Computed values

When CaB12C2 (space group Imma) is calculated with r²SCAN shifted to the HSE06 gap, the calculated energy difference ΔE (absorption onset minus band gap) is 1.30 eV, the lowest photon energy with direct absorption coefficient α<sub>dir</sub> ≥ 10 μm⁻¹ is 4.26 eV, the optical absorption coefficient for vertical transitions at a wavelength of 589 nm is 0.00 per μm and the theoretical maximum power conversion efficiency of a 0.5 μm thick solar cell from direct absorption is 1.3 %.
We ran r²SCAN+U+rVV10 shifted to the HSE06 gap on Cl<sub>3</sub>MoO (space group P2<sub>1</sub>/c) and found that its calculated energy difference ΔE (absorption onset minus band gap) is 0.10 eV, its lowest photon energy with direct absorption coefficient α<sub>dir</sub> ≥ 10 μm⁻¹ is 3.69 eV, its optical absorption coefficient for vertical transitions at a wavelength of 589 nm is 0.00 per μm and its theoretical maximum power conversion efficiency of a 0.5 μm thick solar cell from direct absorption is 6.7 %.
When MnAu2F8 (space group P21/c) is calculated with r²SCAN+U shifted to the HSE06 gap, the calculated energy difference ΔE (absorption onset minus band gap) is 0.02 eV, the lowest photon energy with direct absorption coefficient α<sub>dir</sub> ≥ 10 μm⁻¹ is 2.89 eV, the optical absorption coefficient for vertical transitions at a wavelength of 589 nm is 0.00 per μm and the theoretical maximum power conversion efficiency of a 0.5 μm thick solar cell from direct absorption is 8.8 %.
We ran r²SCAN shifted to the HSE06 gap on GeMgNa<sub>2</sub>Se<sub>4</sub> (space group I-42m) and found that its calculated energy difference ΔE (absorption onset minus band gap) is 0.83 eV, its lowest photon energy with direct absorption coefficient α<sub>dir</sub> ≥ 10 μm⁻¹ is 3.55 eV, its optical absorption coefficient for vertical transitions at a wavelength of 589 nm is 0.00 per μm and its theoretical maximum power conversion efficiency of a 0.5 μm thick solar cell from direct absorption is 2.1 %.
When As<sub>3</sub>K<sub>5</sub>Pb<sub>3</sub> (space group Pnma) is calculated with r²SCAN+rVV10 shifted to the HSE06 gap, the calculated energy difference ΔE (absorption onset minus band gap) is 0.16 eV, the lowest photon energy with direct absorption coefficient α<sub>dir</sub> ≥ 10 μm⁻¹ is 1.52 eV, the optical absorption coefficient for vertical transitions at a wavelength of 589 nm is 37 per μm and the theoretical maximum power conversion efficiency of a 0.5 μm thick solar cell from direct absorption is 28.4 %.
We ran r²SCAN shifted to the HSE06 gap on CoS2 (space group Pnma) and found that its calculated energy difference ΔE (absorption onset minus band gap) is 0.38 eV, its lowest photon energy with direct absorption coefficient α<sub>dir</sub> ≥ 10 μm⁻¹ is 1.54 eV, its optical absorption coefficient for vertical transitions at a wavelength of 589 nm is 32 per μm and its theoretical maximum power conversion efficiency of a 0.5 μm thick solar cell from direct absorption is 19.7 %.
We ran r²SCAN shifted to the HSE06 gap on NbO<sub>4</sub>Sn (space group Cm) and found that its calculated energy difference ΔE (absorption onset minus band gap) is 0.44 eV, its lowest photon energy with direct absorption coefficient α<sub>dir</sub> ≥ 10 μm⁻¹ is 3.10 eV, its optical absorption coefficient for vertical transitions at a wavelength of 589 nm is 0.00 per μm and its theoretical maximum power conversion efficiency of a 0.5 μm thick solar cell from direct absorption is 11.8 %.
We ran r²SCAN+rVV10 shifted to the HSE06 gap on AcDy<sub>2</sub>Te<sub>6</sub>Tl<sub>3</sub> (space group C2/m) (remark: 4f levels left out) and found that its calculated energy difference ΔE (absorption onset minus band gap) is 1.11 eV, its lowest photon energy with direct absorption coefficient α<sub>dir</sub> ≥ 10 μm⁻¹ is 2.88 eV, its optical absorption coefficient for vertical transitions at a wavelength of 589 nm is 0.066 per μm and its theoretical maximum power conversion efficiency of a 0.5 μm thick solar cell from direct absorption is 7.6 %.
We ran r²SCAN+rVV10 shifted to the HSE06 gap on Na2OsCl6 (space group R-3) and found that its calculated energy difference ΔE (absorption onset minus band gap) is 0.07 eV, its lowest photon energy with direct absorption coefficient α<sub>dir</sub> ≥ 10 μm⁻¹ is 1.73 eV, its optical absorption coefficient for vertical transitions at a wavelength of 589 nm is 0.30 per μm and its theoretical maximum power conversion efficiency of a 0.5 μm thick solar cell from direct absorption is 15.7 %.
We ran r²SCAN+U shifted to the HSE06 gap on CoFe<sub>3</sub>Mn<sub>2</sub>O<sub>24</sub>P<sub>6</sub> (space group P1) and found that its calculated energy difference ΔE (absorption onset minus band gap) is 0.10 eV, its lowest photon energy with direct absorption coefficient α<sub>dir</sub> ≥ 10 μm⁻¹ is 2.59 eV, its optical absorption coefficient for vertical transitions at a wavelength of 589 nm is 0.00 per μm and its theoretical maximum power conversion efficiency of a 0.5 μm thick solar cell from direct absorption is 14.8 %.
We ran r²SCAN+rVV10 shifted to the HSE06 gap on Bi<sub>2</sub>Po<sub>2</sub>S (space group R-3m) and found that its calculated energy difference ΔE (absorption onset minus band gap) is 0.49 eV, its lowest photon energy with direct absorption coefficient α<sub>dir</sub> ≥ 10 μm⁻¹ is 1.31 eV, its optical absorption coefficient for vertical transitions at a wavelength of 589 nm is 75 per μm and its theoretical maximum power conversion efficiency of a 0.5 μm thick solar cell from direct absorption is 5.0 %.
We ran r²SCAN+rVV10 shifted to the HSE06 gap on BaAgP (space group P63/mmc) and found that its calculated energy difference ΔE (absorption onset minus band gap) is 0.47 eV, its lowest photon energy with direct absorption coefficient α<sub>dir</sub> ≥ 10 μm⁻¹ is 2.05 eV, its optical absorption coefficient for vertical transitions at a wavelength of 589 nm is 11 per μm and its theoretical maximum power conversion efficiency of a 0.5 μm thick solar cell from direct absorption is 16.0 %.